## Ag$_{3}$FeBr$_{2}$F$_{6}$ (C2)
r2SCAN+U results
unit cell volume: 414.5 Å³
number of atoms in the cell: 24